Simulation summary

With GGA-PBEsol, we obtain for intermetallic TaNbRe [I4mm] a resistivity at 300 K of a square wire 8 nm wide, with spin-orbit coupling of 17.5 μΩ cm.
With GGA-PBEsol, we obtain for the lutetium cobalt silicide LuCo2Si2 [I4/mmm] a resistivity at 300 K of a square wire 8 nm wide, with spin-orbit coupling of 19.6 μΩ cm.